Calculated properties

r2SCAN run on Al₅IrHf in P4/mmm finished: unscreened plasma energy of free electrons = 5.41 eV, least unscreened plasma energy over polarisations = 4.16 eV, lowest plasmon = 17.34 eV, sunlight absorbed by an opaque piece = 43 %, daylight through a 10 nm film = 26 %, width of hyperbolic range = 0.00 eV